compound & space group & system & theory & change in total magnetic moment [Bohr magnetons] \\
\hline
rhombohedral CoBa2B6O12 & R-3, No. 148 & neutral vacancy on the oxygen sublattice, 18f (0.05, 0.21, 0.41), under oxygen-rich growth conditions & r2SCAN+U & 0.0 \\
β′-As2Te3 & P2_1/m, No. 11 & neutral vacancy on the tellurium sublattice, Wyckoff 2e, x = 0.77, y = 0.25, z = 0.35, tellurium-rich growth conditions & r2SCAN+rVV10 & 0.0 \\
trirutile-type Ta2NiO6 & - & neutral vacancy on the nickel sublattice, under nickel-rich conditions & r2SCAN+U & 0.0 \\
monoclinic MnBa2O3 & C2/c, No. 15 & neutral vacancy on the manganese sublattice, under manganese-rich conditions & r2SCAN+U & 3 \\
monoclinic ZrBaF6 & P2_1/c, No. 14 & neutral vacancy on the zirconium sublattice, under zirconium-rich conditions & r²SCAN & 0.0 \\
double perovskite MoNiBa2O6 & - & neutral vacancy on the oxygen sublattice, under oxygen-rich conditions & r2SCAN+U & 2 \\
tetragonal ordered ZnSn0.5Ge0.5N2 & I-4, No. 82 & neutral vacancy on the germanium sublattice, under germanium-rich conditions & r²SCAN & 0.0 \\
double perovskite RuNiLa2O6 & - & neutral vacancy on the oxygen sublattice, Wyckoff 4e, x = 0.25, y = 0.7, z = 0.04, oxygen-rich growth conditions & r2SCAN+U & 0.0 \\
orthorhombic ordered Mg0.5Cd0.5Te & Pmc2_1, No. 26 & neutral vacancy on the cadmium sublattice, under cadmium-rich conditions & r2SCAN+rVV10 & 0.0 \\
Sr-åkermanite (Sr2MgSi2O7) & P-421m & neutral Si vacancy, Si-rich & r²SCAN & 0.0 \\
hexagonal WSeS & P-6m2, No. 187 & neutral vacancy on the tungsten sublattice, 1d position, fractional coordinates 1/3, 2/3, 0.5, tungsten-rich environment & r2SCAN+rVV10 & 0.0 \\
orthorhombic CaZn2Si2O7·H2O & Aea2, No. 41 & neutral vacancy on the zinc sublattice, under zinc-rich conditions & r²SCAN & 0.0 \\